Calculated properties

At the r²SCAN level, Li2AlB5O10 in P21/c shows a closest B–O contact distance of 1.35 Å, a closest Al–O contact distance of 1.74 Å and a closest Li–O contact distance of 1.93 Å.
According to r²SCAN, Na8Si7O18 in R-3m has a mass density of 3.02 g/cm^3, an energy above the convex hull of competing phases of 30 meV atom⁻¹ and a cohesive energy of 5.47 eV/atom.
At the r2SCAN and r2SCAN+rVV10 level, KCu2NbSe4 in Ama2 shows a static dielectric constant ε_0 of 10.3.
According to PET-OMat-S (machine-learned potential), Zr2Co2Zn in C2/m has a maximum zone-centre vibrational frequency of the computational cell of 258.6 cm⁻¹.
According to r²SCAN, Cr5GeB2 in I4/mcm has an EFG tensor eigenvalue V_zz for Ge of 3.74 ×10²¹ V/m², a η of the EFG at Ge of 0.00, a Ge NQCC (absolute value) of 17.7 MHz, a highest Ge NQR frequency of 2.96 MHz, an EFG tensor eigenvalue V_zz for B of 0.50 ×10²¹ V/m² and a η of the EFG at B of 0.48.
At the r²SCAN level, a neutral vacancy on the vanadium sublattice in β-Mg2V2O7 (Wyckoff position 2i (0.46, 0.15, 0.36), V-rich limit) shows an energy of formation with atoms fixed at their unrelaxed positions of 17.29 eV and a Δμ_tot of 1 μB.
According to r²SCAN, YRhIrGa2 in I-4m2 has a bulk elastic modulus of 140 GPa.
At the r²SCAN level, YMn2Si in R3m shows a 4d orbital population per Y atom (occupied states) of 2.2, an yttrium 4d band centre (filled states only, Fermi level at zero) of -2.19 eV, a 3d orbital population per Mn atom (occupied states) of 5.7, a manganese 3d band centre (filled states only, Fermi level at zero) of -3.49 eV, a 3p orbital population per Si atom (occupied states) of 3.4 and a silicon 3p band centre (filled states only, Fermi level at zero) of -3.35 eV.
At the r²SCAN level, Si incorporated on the As sublattice (4-fold site) in Ca2MgRh4As3 in P-4m2 (1/12 substitution) shows an electronic density of states near the Fermi level (within about 0.4 eV) of 0.427 states/eV per atom.
According to r²SCAN, Gd5Y3O12 in C2 has an e_33,max of 0.04 C m⁻², a maximum longitudinal piezoelectric coefficient d_33 of 0.2 pC/N, a maximum shear piezoelectric coefficient of 0.2 pC/N, a d_h of 0.2 pC/N, a lowest principal piezoelectric d coefficient (E ∥ polar axis) of 0.0 pC/N and a maximum effective transverse piezoelectric coefficient e31,f of 0.01 C m⁻².
At the r2SCAN+U level, KMnF3 in I4/mcm shows a mean K on-site force constant of 34 N/m, a mean Mn on-site force constant of 184 N/m and a mean F on-site force constant of 78 N/m.
According to r2SCAN+rVV10, GeSi2Se6 in C2/c (600 K) has an intragrain lattice thermal conductivity along a for a grain size of 100 nm of 0.89 W/m·K, a phonon thermal conductivity in the b direction inside one 100 nm grain of 0.74 W/m·K and a c-axis κ_ph within one 100 nm crystallite of 0.71 W/m·K.
According to HSE, Mg incorporated on the Sc sublattice in BaSc2Si3O10 in P21/m has a donor level (+1/0) above E_v of 0.75 eV, a donor level (+1/0) below E_c of 6.09 eV, an acceptor level (0/-1) above E_v of 0.99 eV and an acceptor level (0/-1) below E_c of 5.84 eV.
According to r2SCAN with HSE06 band edges, C incorporated on the O sublattice in moganite (SiO2) (Wyck. 8f, x/a = 0.21, y/b = 0.43, z/c = 0.69) (remark: further charges may be stable) has an emission bandwidth at room temperature for hole capture by a center of charge -1 of 0.79 eV.
According to r²SCAN, K2USnO6 in Fm-3m has a cell volume per atom of 14.3 Å³ per atom.
According to r2SCAN+rVV10, the La2SiO5(−101) (X1 oxyorthosilicate structure)–Zn(0001) interface (remark: this method failed a lab check: a work of adhesion's change between two substrates) has an interface separation energy of 0.650 J/m2, a work of adhesion W_ad (at most 2γ_metal) of 0.651 J/m2 and a Young's contact angle of 82.7 °.
At the r2SCAN with HSE06 band edges level, As incorporated on the Te sublattice in PtSnTe in Pca21 (at the allowed chemical potentials that minimize its formation energy) shows an energy of formation for net charge 0 with the electron chemical potential at the VBM of 0.75 eV and an energy of formation for net charge -1 with the electron chemical potential at the VBM of 0.76 eV.
At the r2SCAN with HSE06 band edges level, As on the Se site in CuGa2AsSe2 in I-4m2 (remark: further charges may be stable) shows an unpaired electron count at charge 0 of 1 and an unpaired electron count at charge -1 of 0.00.
According to r2SCAN+rVV10, TaNb2Sb3 in Imm2 has a heat of formation of -0.17 eV/atom.
At the r²SCAN level, La6ZnGa5 in Immm shows a D(E_F) of 0.71 per eV per atom.
At the r²SCAN level, Ba2Pd4InAs3 in P-4m2 shows a D(E_F) of 0.60 per eV per atom.
According to r2SCAN+rVV10, P63mc InN(11-20) on Ibam SiSe2(010) has a work of separation per unit area of 0.44 J/m2, a closest atomic contact across the interface of 2.98 Å and an interfacial dipole of 0.73 eV.
According to r²SCAN, Sr2Pd12Si7 in P-6 has a spectral reflectance R(λ) at 450 nm of 48 %, a spectral reflectance R(λ) at 550 nm of 53 %, a spectral reflectance R(λ) at 633 nm of 60 % and a spectral reflectance R(λ) at 650 nm of 61 %.
At the r²SCAN level, Zr4NiRu in I422 shows a closest Zr–Ni contact distance of 2.76 Å and a closest Zr–Ru contact distance of 2.76 Å.
According to r²SCAN, InGa5Al2Sb8 in R3m has a cell volume per atom of 29.8 Å³ per atom.
According to PET-MAD-S 1.6 (machine-learned potential), Li2LaInTe4 in P2/m has a lowest optical-branch frequency at the BZ center (negative for an imaginary mode) of 33.77 cm⁻¹.
At the r2SCAN+rVV10 level, AgIr4Te8 in F-43m shows a density of states at the Fermi level with spin-orbit coupling of 0.50 per eV per atom.
At the r2SCAN+rVV10 level, Li4Sr3Sb4 in Immm shows a D(E_F) of 0.096 per eV per atom.
At the r²SCAN level, BaLaZnRuO6 in I-4 shows a hole effective mass m_h* in the (001) plane of 5.7 m0 and a hole effective mass along [001] of 3.1 m0.
At the r2SCAN+U level, Zn2VO4 in C2/m (at 300 K) shows a κ_L of 4.5 W/m·K, a lattice thermal conductivity without isotope scattering of 4.5 W/m·K, a phonon thermal conductivity for a grain size of 100 nm of 3.8 W/m·K, a lattice contribution to the thermal diffusivity of 1.4 mm²/s, a volumetric heat capacity at constant volume of 3.09 MJ/(m³ K) and a heat-capacity-weighted mean anharmonic linewidth relative to frequency (%) of 5.8.
At the r2SCAN + spin-orbit coupling level, hole carriers in CrB-type VB (remark: The undoped crystal's own electrons and holes change the coefficient by 10 μV/K or more up to 10²¹ per cm³ at 300 K, up to 10²¹ at 600 K and up to 10²¹ at 900 K, and the second set's often at heavier doping and lower temperature too. Those values, of which some even have their sign reversed, hang on the overlap, and on giving electrons and holes the same relaxation time. r2SCAN can close a real gap. HSE06 gives these bands no gap) shows a Seebeck coefficient (1e+18 cm⁻³ doping, 300 K) of -19 μV/K, a Seebeck coefficient (1e+19 cm⁻³ doping, 300 K) of -19 μV/K, a Seebeck coefficient (1e+20 cm⁻³ doping, 300 K) of -19 μV/K and a Seebeck coefficient (1e+21 cm⁻³ doping, 300 K) of -21 μV/K.
At the r²SCAN level, La4O3N in Pm-3m shows a lightness in the CIE L*a*b* color space of 73, a CIELAB a* of 13, a CIELAB yellow-blue coordinate b* of 55 and a C* of 56.